Calculated properties

Formula & Symmetry & Case & observed & Method & Remark & Result \\
\hline
NaSnBr₃ & #36 & freestanding sheet, 1L nanosheet & - & rVV10 & - & formation energy from the elements -1.30 eV atom⁻¹ \\
InGa7Se5S3 & P3m1 & - & - & PBEsol+D3(BJ) & - & calculated width of the largest electronic gap close to E$_{F}$ 0.932 eV; calculated HOMO-LUMO gap 0.932 eV \\
Sr9Cu2Zn4O14 & C2/m & - & - & r2SCAN & - & calculated E$_{gap}$ 2.34 eV \\
cesium uranate (Cs$_{2}$UO$_{4}$) & I4/mmm & +2.25% biaxial strain in (001), no Poisson relaxation & - & TASK & - & calculated smallest valence-to-conduction band gap at the same k-point 2.242 eV \\
Co$_{3}$Lu/a-HfO$_{2}$ & - & - & - & r2SCAN & a learned potential made the glass & metal work function after separation from the dielectric 3.185 eV; work of separation W$_{sep}$ without relaxation 3.261 J m⁻² \\
FeRb$_{3}$O$_{3}$ & C2/m & - & - & r2SCAN & - & largest local moment 3.52 Bohr magnetons; μ$_{0M}$ 0.00 T; lowest energy among non-FM spin configurations, referenced to FM -84 meV per magnetic atom \\
NiMgGe$_{2}$ & P4/nmm & - & - & r2SCAN & - & average volume per atom 15.8 A^3/atom \\
ReCdO$_{4}$I & C2/m & - & - & r²SCAN shifted to the HSE06 gap & - & static index of refraction (electronic only) 1.93; optical permittivity ε$_{opt}$ 3.72; real refractive index (589 nm) 2.00; Δn (long-wavelength limit) 0.101; Δn(589 nm) 0.116; V$_{d}$ 18 \\
Sn$_{4}$GaAg$_{3}$Sr$_{2}$ & P$\bar{4}$m2 & - & - & r2SCAN & - & Sr 4d contribution to N(E$_{F}$) in states per eV per Sr atom 0.22; Ag 4d contribution to N(E$_{F}$) in states per eV per Ag atom 0.057; Ga 4s contribution to N(E$_{F}$) in states per eV per Ga atom 0.047; Ga 4p contribution to N(E$_{F}$) in states per eV per Ga atom 0.084; Sn 5s contribution to N(E$_{F}$) in states per eV per Sn atom 0.045; Sn 5p contribution to N(E$_{F}$) in states per eV per Sn atom 0.38 \\
CsCl-type RhYb & - & - & - & r2SCAN & - & magnetization M 0.29 μB/atom \\
SrNiTeO6 & P312 & - & - & PBEsol+U & - & calculated smallest valence-to-conduction band gap at the same k-point 1.714 eV \\
Zr$_{2}$CSb & P6$_{3}$/mmc & - & - & r²SCAN+SOC & - & N(E) within ~0.2 eV of E$_{F}$ 0.485 states/eV per atom \\
BaBON & P2$_{1}$/c & - & - & r2SCAN & - & Ba 5p PDOS per atom integrated over occupied states 5.9; DOS-weighted average of E − E$_{VBM}$ over occupied Ba 5p states -11.67 eV; B 2p PDOS per atom integrated over occupied states 1.2; DOS-weighted average of E − E$_{VBM}$ over occupied B 2p states -4.22 eV; O 2p PDOS per atom integrated over occupied states 5.1; DOS-weighted average of E − E$_{VBM}$ over occupied O 2p states -3.14 eV \\
Ga$_{2}$SiSe & I$\bar{4}$2d & - & - & r2SCAN & - & F$_{vib}$ including zero-point energy at 50 K 36 meV per atom; F$_{vib}$ including zero-point energy at 100 K 33 meV per atom; F$_{vib}$ including zero-point energy at 200 K 15 meV per atom; F$_{vib}$ including zero-point energy at 298 K -14 meV per atom; F$_{vib}$ including zero-point energy at 600 K -142 meV per atom; F$_{vib}$ including zero-point energy at 1000 K -370 meV per atom \\
Cr4Ti5GeO18 & P-1 & - & - & HSEsol & - & largest local moment 2.40 Bohr magnetons; μ$_{0M}$ 0.00 T; lowest energy among non-FM spin configurations, referenced to FM -16 meV per magnetic atom \\
HoSCl & Pmmn & - & - & r²SCAN+rVV10 & - & principal EFG component V$_{zz}$ at the S site 0.87 ×10²¹ V/m²; EFG asymmetry parameter η at the S site 0.99; size of the S NMR quadrupolar coupling C$_{Q}$ 1.46 MHz; highest S NQR frequency 0.837 MHz; principal EFG component V$_{zz}$ at the Cl site -3.61 ×10²¹ V/m²; EFG asymmetry parameter η at the Cl site 0.63 \\
Sc3Au2Sn3 & P-62m & - & - & r2SCAN & - & density ρ 8.611 g cm⁻³; average distance from each atom to its closest neighbor 2.903 angstrom; a-axis lattice constant 7.626 angstrom; length of lattice vector c 3.388 angstrom; avg. NN distance at the Au site (11 neighbors) 2.999 angstrom \\
ZrSrAs$_{2}$O$_{8}$ & C2/m & - & - & PBEsol & - & arithmetic mean of the Voigt and Reuss shear moduli 34.16 GPa; Hill-averaged Young's modulus 84.26 GPa; Voigt-Reuss-Hill Poisson ratio ν$_{VRH}$ 0.233; speed of sound (longitudinal, polycrystalline) 4.823 km/s; transverse acoustic velocity v$_{T}$ in polycrystalline form 2.844 km/s \\
TaNbPt4Al10 & Cmmm & - & - & HSE06 & - & average volume per atom 15.2 A^3/atom \\
La$_{4}$PSe$_{3}$ & I4/mmm & - & - & r²SCAN+rVV10 & - & R(450 nm) 19 %; R(550 nm) 16 %; R(633 nm) 9 %; R(650 nm) 10 % \\
Ti3HfC2N2 & Cmmm & on the lattice of Ti3NbC2N2 & - & r2SCAN & - & e-ph coupling constant 0.526; mean free path l$_{e}$ of conduction electrons at 300 K 6.441 nm \\
27R-silicon carbide & - & uniaxial strain ε = +3% along [1$\bar{1}$00] & unstrained SiC (cubic, F-43m): smallest direct gap = 6.0 eV (300 K) & HSE06 & - & calculated smallest valence-to-conduction band gap at the same k-point 4.095 eV; energy relative to the unstrained structure 13.98 meV per atom; stress along the uniaxial loading direction (positive for tension) 14.40 GPa \\
SnBa$_{2}$OF$_{6}$ & Cc & - & - & r2SCAN & - & C11 92.2 GPa; C12 42.5 GPa; C13 39.9 GPa; C22 89.0 GPa; C23 50.2 GPa; C33 118 GPa \\
TiW (100) [bcc (100)]/MgSe$_{2}$ (100) interface & - & - & - & r²SCAN+rVV10 & this method failed a lab check: work of separation & ideal work of separation 3.71 J m⁻² \\